HfTi$_4$N in C2/c by DFT (PBEsol) -> unit cell volume (24 atoms) 368.9 Å³